DFT results

r2SCAN+U run on Sr3CoRuO6 (C2/c), (110) surface, ending in O over Sr and Co, from the bulk band edges finished: surface ionization energy = 3.41 eV
HSE06 hybrid DFT run on BS₄SrY (P2₁/m, #11), (0 1 0) slab, terminated by S over SrYBS₂, from the bulk band edges finished: surface ionization energy = 6.21 eV
HSE06 hybrid DFT run on GeInSe₃ (P-31m, #162), (0001) slab, terminated by 3 Se over Ge, from the bulk band edges finished: surface ionization energy = 6.23 eV
r2SCAN meta-GGA run on bismuth niobate (BiNbO₄) (Cmc2₁, #36), (1 1 0) slab, terminated by O over Bi, O and O, from the bulk band edges finished: surface ionization energy = 6.54 eV
DFT (PBEsol) run on Cd₂HgSe₅Zn₂ (R3m, #160), (11-20) slab, 6.3 Å thick finished: surface ionization energy = 5.59 eV
DFT-LDA run on germanium diarsenide (GeAs₂), two-dimensional (2D) nanosheet finished: ionization potential = 5.30 eV
HSE06 hybrid DFT run on Ca2Zr3O8 (C2/m), (100) surface, 5.2 Å film finished: surface ionization energy = 5.20 eV
HSE06 hybrid DFT run on Ba₂LaO₆Ta (P2₁/c, #14), (1 1 1) slab, terminated by 2 O over 2 O and O, from the bulk band edges finished: surface ionization energy = 6.28 eV
r2SCAN meta-GGA run on Ba₄NaO₁₂Sb₃ (Im-3m, #229), (1 0 0) slab, terminated by half a plane of Ba₄O₂ over O, from the bulk band edges finished: surface ionization energy = 4.29 eV
HSE06 hybrid DFT run on AsCaCu (P-62m, #189), (10-10) slab, 11.7 Å thick finished: surface ionization energy = 2.61 eV
HSE06 hybrid DFT run on In₃Ru (P4₂/mnm, #136), (1 1 1) slab, terminated by In over 2 In, from the bulk band edges finished: surface ionization energy = 4.39 eV
r2SCAN meta-GGA run on distrontium cerate (Sr₂CeO₄) (Pbam, #55), (1 0 0) slab, 6.1 Å thick finished: surface ionization energy = 4.87 eV